We ran SevenNet-l3i5 (machine-learned potential) on NiIrScY [F-43m, No. 216] and found that its min. optical phonon freq. at Γ (imag. as negative) is 83.68 cm⁻¹.

We ran MACE-MPA-0 (machine-learned potential) on In3MgO [Pm-3m, No. 221] and found that its min. optical phonon freq. at Γ (imag. as negative) is 54.47 cm⁻¹.

We ran GGA-PBEsol on AgF2 [P21/c] (+1% biaxial strain in the (001) plane, other dimensions held) and found that its min. optical phonon freq. at Γ (imag. as negative) is 62.43 cm⁻¹.

We ran GFN1-xTB (tight binding) on Rh7Ti [Fm-3m, No. 225] (+2% biaxial strain in the (001) plane) and found that its min. optical phonon freq. at Γ (imag. as negative) is 91.26 cm⁻¹.